Computed values

Within r2SCAN meta-GGA, C3Hf2Nb in P-3m1, #164 is found to have a volume of the unit cell (12 atoms) of 144.6 Å³.